With r²SCAN with HSE06 band edges, we obtain for a vacancy on the oxygen sublattice in Sc11Nb3O24 (scandium niobium oxide) (P1) (1a site at (0.31, 0.76, 0.12)) (remark: further charges may be stable) a ZPL (h⁺ capture at q = +1) of 3.51 eV.
Calculations on a chlorine-on-oxygen substitution in Zn2As2O7 (C2/c) (8f (0.05, 0.35, 0.44)) with r²SCAN with HSE06 band edges yield a ZPL (h⁺ capture at q = -1) of 2.55 eV, a lattice reorganization energy λ (h⁺ capture, initial q = -1) of 1.37 eV, an emission maximum assuming radiative hole capture by a center of charge -1 of 1.17 eV and a free-to-bound emission linewidth at 300 K (hole capture in charge state -1) of 0.66 eV.
With r²SCAN with HSE06 band edges, we obtain for a nitrogen-on-oxygen substitution in LiNb3O8 (lithium niobium oxide) (Cmcm) (4c position, (x, y, z) = (0, 0.79, 0.25)) a no-phonon line energy for electron trapping by the defect in charge state 0 of 2.59 eV, a relaxation energy E_rel (electron capture, initial charge 0) of 0.90 eV, a mean phonon energy ħω for electron capture at q = 0 of 68 meV, a lower bound on the Huang–Rhys factor S for electron capture in charge state 0 of 13.3 and an emission peak energy for radiative electron capture in charge state 0 of 1.68 eV.
Calculations on an iron-on-carbon substitution in 4H-SiC (2a site at (0, 0, 0.19)) with DD-RSH-CAM yield a no-phonon line energy for electron trapping by the defect in charge state +2 of 1.76 eV, a relaxation energy E_rel (electron capture, initial charge +2) of 0.40 eV, a mean phonon energy ħω for electron capture at q = +2 of 67 meV, a lower bound on the Huang–Rhys factor S for electron capture in charge state +2 of 6.0, a classical energy barrier to non-radiative electron capture by the defect in charge state +2 of 1.17 eV and an emission peak energy for radiative electron capture in charge state +2 of 1.36 eV.
With r²SCAN with HSE06 band edges, we obtain for an oxygen antisite on the fluorine site in Ag2PO3F (C2/c) (remark: further charges may be stable) a no-phonon line energy for electron trapping by the defect in charge state 0 of 1.35 eV, a relaxation energy E_rel (electron capture, initial charge 0) of 0.74 eV, a mean phonon energy ħω for electron capture at q = 0 of 53 meV, a classical energy barrier to non-radiative electron capture by the defect in charge state 0 of 0.13 eV, an emission peak energy for radiative electron capture in charge state 0 of 0.61 eV and a FWHM at 300 K of the luminescence from electron capture by a centre of charge 0 of 0.53 eV.
With r²SCAN with HSE06 band edges, we obtain for an iron-on-hafnium substitution in Hf2ON2 (P1) (1a site at (0.53, 0.76, 0.72)) (remark: further charges may be stable) a ZPL (h⁺ capture at q = -2) of 2.09 eV, a lattice reorganization energy λ (h⁺ capture, initial q = -2) of 0.70 eV, a mean energy of the phonons coupled to hole capture by a centre of charge -2 of 54 meV, a lower limit on the Huang–Rhys factor for hole capture by a center of charge -2 of 13.1, a crossing-point barrier for nonradiative multiphonon hole capture by the center in charge state -2 of 0.68 eV and an emission maximum assuming radiative hole capture by a center of charge -2 of 1.39 eV.
Calculations on P on S's site in SiS2 (P21/c) (site 4e at 0.25 0.14 0.49) with r²SCAN+rVV10 with HSE06 band edges yield a ZPL (h⁺ capture at q = -1) of 2.24 eV, a lattice reorganization energy λ (h⁺ capture, initial q = -1) of 0.39 eV, a mean energy of the phonons coupled to hole capture by a centre of charge -1 of 57 meV, a lower limit on the Huang–Rhys factor for hole capture by a center of charge -1 of 6.8, a crossing-point barrier for nonradiative multiphonon hole capture by the center in charge state -1 of 2.18 eV and an emission maximum assuming radiative hole capture by a center of charge -1 of 1.85 eV.
With r²SCAN with HSE06 band edges, we obtain for a vacancy on the strontium sublattice in Sr2ScGaO5 (strontium scandium gallium oxide) (Ima2) (remark: further charges may be stable) a no-phonon line energy for electron trapping by the defect in charge state -1 of 3.45 eV, a relaxation energy E_rel (electron capture, initial charge -1) of 1.20 eV, a mean phonon energy ħω for electron capture at q = -1 of 57 meV, a lower bound on the Huang–Rhys factor S for electron capture in charge state -1 of 20.9, a classical energy barrier to non-radiative electron capture by the defect in charge state -1 of 1.06 eV and an emission peak energy for radiative electron capture in charge state -1 of 2.25 eV.
With r²SCAN with HSE06 band edges, we obtain for an oxygen-on-antimony substitution in Y3Cu3Sb4 (yttrium copper antimonide) (I-43d) a no-phonon line energy for electron trapping by the defect in charge state +1 of 0.32 eV, a relaxation energy E_rel (electron capture, initial charge +1) of 0.41 eV, a mean phonon energy ħω for electron capture at q = +1 of 5 meV, a lower bound on the Huang–Rhys factor S for electron capture in charge state +1 of 79.2 and a classical energy barrier to non-radiative electron capture by the defect in charge state +1 of 0.00 eV.
With r²SCAN+rVV10 with HSE06 band edges, we obtain for N vacancy in C18H15CrNO3 (P-1) a ZPL (h⁺ capture at q = -1) of 2.36 eV, a lattice reorganization energy λ (h⁺ capture, initial q = -1) of 0.30 eV, a mean energy of the phonons coupled to hole capture by a centre of charge -1 of 145 meV, a crossing-point barrier for nonradiative multiphonon hole capture by the center in charge state -1 of 3.53 eV, an emission maximum assuming radiative hole capture by a center of charge -1 of 2.06 eV and a free-to-bound emission linewidth at 300 K (hole capture in charge state -1) of 0.49 eV.
Calculations on a magnesium-on-sodium substitution in NaZnPO4 (P21/c) with r²SCAN with HSE06 band edges (remark: further charges may be stable) yield a ZPL (h⁺ capture at q = 0) of 4.94 eV, a lattice reorganization energy λ (h⁺ capture, initial q = 0) of 2.44 eV, a mean energy of the phonons coupled to hole capture by a centre of charge 0 of 52 meV, a lower limit on the Huang–Rhys factor for hole capture by a center of charge 0 of 47.1, a crossing-point barrier for nonradiative multiphonon hole capture by the center in charge state 0 of 0.64 eV and an emission maximum assuming radiative hole capture by a center of charge 0 of 2.50 eV.
Calculations on a vacancy on the nitrogen sublattice in La3ONS2 (C2/m) with r²SCAN with HSE06 band edges (remark: further charges may be stable) yield a no-phonon line energy for electron trapping by the defect in charge state +3 of 1.54 eV, a relaxation energy E_rel (electron capture, initial charge +3) of 0.60 eV, a mean phonon energy ħω for electron capture at q = +3 of 28 meV, a lower bound on the Huang–Rhys factor S for electron capture in charge state +3 of 21.0, a classical energy barrier to non-radiative electron capture by the defect in charge state +3 of 0.38 eV and an emission peak energy for radiative electron capture in charge state +3 of 0.94 eV.
Calculations on O vacancy in Sr2CaWO6 (P21/c) (site 4e at 0.27 0.73 0.45) with r²SCAN with HSE06 band edges (remark: further charges may be stable) yield a ZPL (h⁺ capture at q = +1) of 3.57 eV and a mean energy of the phonons coupled to hole capture by a centre of charge +1 of 52 meV.
Calculations on a vacancy on the oxygen sublattice in GeO (Pca21) with r²SCAN+rVV10 with HSE06 band edges (remark: further charges may be stable) yield a ZPL (h⁺ capture at q = -2) of 1.64 eV, a lattice reorganization energy λ (h⁺ capture, initial q = -2) of 0.52 eV, a mean energy of the phonons coupled to hole capture by a centre of charge -2 of 32 meV, a crossing-point barrier for nonradiative multiphonon hole capture by the center in charge state -2 of 0.60 eV, an emission maximum assuming radiative hole capture by a center of charge -2 of 1.12 eV and a free-to-bound emission linewidth at 300 K (hole capture in charge state -2) of 0.41 eV.
With r²SCAN with HSE06 band edges, we obtain for the fluorine interstitial in beta-Ga2O3 a no-phonon line energy for electron trapping by the defect in charge state 0 of 2.66 eV and a FWHM at 300 K of the luminescence from electron capture by a centre of charge 0 of 0.83 eV.
With r²SCAN with HSE06 band edges, we obtain for V on Mg's site in MgZnSeS (P3m1) a ZPL (h⁺ capture at q = 0) of 1.91 eV, a lattice reorganization energy λ (h⁺ capture, initial q = 0) of 0.55 eV, a mean energy of the phonons coupled to hole capture by a centre of charge 0 of 28 meV, a lower limit on the Huang–Rhys factor for hole capture by a center of charge 0 of 19.7, a crossing-point barrier for nonradiative multiphonon hole capture by the center in charge state 0 of 0.85 eV and an emission maximum assuming radiative hole capture by a center of charge 0 of 1.36 eV.